* amorphous Si0.3636N0.1818O0.4545, C_O center: HSE06 (remark: this method failed its lab check in oxides; a learned potential made the glass; HSE06 spreads holes too much in silica) standard deviation over sites of the transition level above valence band (+2/+1) 0.68 eV, standard deviation over sites of the transition level above valence band (+1/0) 0.91 eV, standard deviation over sites of the transition level above valence band (0/-1) 0.87 eV, standard deviation over sites of the transition level above valence band (-1/-2) 0.58 eV, standard deviation over sites of the transition level above valence band (+1/-1) 0.76 eV
* strontium palladium bismuth antimonide (Sr2Pd4BiSb3) in P-4m2: r2SCAN resistivity times mean free path along worst axis 43.9 ×10⁻¹⁶ Ω m²
* Cd4Te3S in Pmn21, In on Cd's site, site 2a at 0 0.83 0.46, in the growth that favours it most: r2SCAN+rVV10 with HSE06 band edges formation energy with Fermi level in mid gap -0.11 eV
* Pd3ZnIn2 intermetallic in P4/mmm: r2SCAN (remark: metallic, and in good metals electrons carry most of the heat) electronic thermal conductivity by Wiedemann Franz at 300 K 69 W/(m K), bulk over shear modulus 3.94, longitudinal sound speed 4.26 km/s, transverse sound speed 1.86 km/s, mean sound speed 2.10 km/s, Debye temperature 246 K, minimum lattice thermal conductivity 0.69 W/(m K)
* RbCaBr2F in P4/mmm: HSE06 calculated band gap 5.85 eV
* rubidium lanthanum magnesium bromide (RbLaMgBr6) in P-31c: r2SCAN+rVV10 hole mass (in the ab plane) 12 m_e, hole mass (along c) 5.7 m_e
* LiGdCu6O8 in P2/m: r2SCAN+U calculated band gap 0.90 eV
* K4UO2(PO4)2 in P42/nmc: r2SCAN mean phonon frequency (K) 117 cm-1, mean phonon frequency (U) 160 cm-1, mean phonon frequency (P) 623 cm-1, mean phonon frequency (O) 447 cm-1